First-principles data

Within HSE06 hybrid DFT, PbCd3Se4 [Pm-3m] is found to have a volume per atom of 25 Å^3/atom.
Within r2SCAN meta-GGA, MoLa2Ba3O9 [P-3m1] is found to have an energy spacing of the two uppermost valence bands of 0.00 eV.
Al2AgNaTe4 [I-4] was studied in r2SCAN+rVV10 shifted to the HSE06 gap, where its n(0) equals 2.52, its electronic dielectric constant equals 6.33, its index of refraction at 589 nm equals 2.75, its birefringence in the long-wavelength limit equals 0.059, its birefringence at a wavelength of 589 nm equals 0.053 and its direct absorption onset at α = 1 μm⁻¹ equals 2.65 eV.
Ti3K5F14 [P4/mnc] was studied in r2SCAN+U, where its modulus of elasticity in shear equals 17.5 GPa, its elastic modulus (E) equals 44.2 GPa, its negative ratio of transverse to axial strain equals 0.27, its crystal density equals 2.89 g/cc, its bulk modulus (K) equals 31.3 GPa and its universal anisotropy index (5G_V/GR + KV/KR − 6) equals 0.49.